Q: What does r2SCAN meta-GGA give for Ge1 Rh7 in Cmmm?
A: The shear modulus is 107 GPa and the Young's modulus is 284 GPa.

Task: estimate the r2SCAN meta-GGA result for Ga1 Mg14 Zn1 in P-6m2.
Answer: shear modulus 22 GPa and Young's modulus 55.8 GPa